Co4NiRh2Pt2 (C2/m) by r²SCAN -> formation energy -0.05 eV per atom
L12 MgAg3 (Pm-3m) by r²SCAN -> formation energy -0.12 eV per atom
Tl6At5Br (C2/m) by r2SCAN+rVV10 -> formation energy -0.62 eV per atom
ZrTa2MoB4 (Pmm2) by r²SCAN -> formation energy -0.77 eV per atom